Calculated properties

Ag2MgSnSe4 (space group I-4), Sn vacancy, in the growth that favours it most by r²SCAN+rVV10 with HSE06 band edges (remark: further charges may be stable) => defect formation energy at the valence band maximum (q = +2) 1.77 eV, defect formation energy at the valence band maximum (q = +1) 2.13 eV, defect formation energy at the valence band maximum (q = 0) 2.99 eV, defect formation energy at the valence band maximum (q = -1) 3.81 eV, defect formation energy at the valence band maximum (q = -2) 5.13 eV, defect formation energy at the valence band maximum (q = -3) 6.71 eV
rhombohedral NiGe(BO3)2 (space group R-3, No. 148) by r²SCAN+U => stiffness coefficient c11 447 GPa, stiffness coefficient c12 137 GPa, stiffness coefficient c13 96.9 GPa, stiffness coefficient c33 258 GPa, stiffness coefficient c44 81.9 GPa, stiffness coefficient c14 20.5 GPa
rhombohedral PaOTeBr (space group R3m, No. 160) by r²SCAN shifted to the HSE06 gap + SOC => refractive index n (λ → ∞) 3.40, ion-clamped dielectric constant 11.5, refractive index at a wavelength of 589 nm 3.04, optical birefringence (λ → ∞) 0.481, birefringence Δn at 589 nm 0.339, absorption threshold for vertical transitions at α = 1 μm⁻¹ 0.75 eV
I-42d ZnSnP2(110) on F-43m InP(110) by r²SCAN+rVV10 => ideal work of adhesion 1.73 J m⁻², shortest cross-interface distance d_min 2.36 Å, dipole at the interface 0.14 eV
amorphous SrTiO3, C at the O position, averaged over sites by hybrid DFT (HSE06) (remark: this method missed its lab check; a learned potential made the glass; only 1 of 6 sites gave a value) => ε_vert(0→-1) − E_VBM 5.25 eV, vertical (Franck–Condon) 0 → -1 transition level below the CBM -0.28 eV
tetragonal ScZrAu4 (space group P4/mmm, No. 123) by DFT (r2SCAN) => DOS at the Fermi level (SOC included) 0.28 per eV per atom
trigonal Cs2LaCeSe4 (space group P-3m1, No. 164) by r²SCAN+rVV10 => Ce 4f electron count per atom (filled states) 1.2, DOS-weighted average of E − E_VBM over occupied Ce 4f states -0.23 eV, Se 4p electron count per atom (filled states) 4.8, DOS-weighted average of E − E_VBM over occupied Se 4p states -2.53 eV
monoclinic Sn3Se2S2 (space group C2/m, No. 12), mobile holes (h⁺) by r²SCAN + SOC (remark: The undoped crystal's own electrons and holes change the coefficient by 10 μV/K or more up to 10¹⁸ per cm³ at 600 K and up to 10¹⁹ at 900 K, and the second set's often at heavier doping and lower temperature too. Those values, of which some even have their sign reversed, hang on the gap, and on giving electrons and holes the same relaxation time. r2SCAN usually makes a gap too narrow. HSE06 gives these bands a gap of 0.94 eV) => maximum S²σ/τ at 300 K 6.4 ×10¹⁰ W/(m K² s), maximum S²σ/τ at 600 K 14 ×10¹⁰ W/(m K² s), maximum S²σ/τ at 900 K 21 ×10¹⁰ W/(m K² s)
orthorhombic Ti4Sb (space group Imma, No. 74) by DFT (r2SCAN) => D(E_F) 0.75 per eV per atom
tetragonal LiY2AuO2Te2 (space group P-4m2, No. 115) by OFR2 => average volume per atom 19 Å^3/atom
La2Ti3O9 (space group I23) by DFT (r2SCAN) => La 5d electron count per atom (filled states) 1.0, DOS-weighted average of E − E_VBM over occupied La 5d states -2.64 eV, La 4f electron count per atom (filled states) 0.2, DOS-weighted average of E − E_VBM over occupied La 4f states -1.63 eV, Ti 3d electron count per atom (filled states) 1.9, DOS-weighted average of E − E_VBM over occupied Ti 3d states -2.96 eV
orthorhombic Mg3MnN4 (space group Pmn21, No. 31) by DFT (r2SCAN) => local magnetic moment on Mn 0.95 μB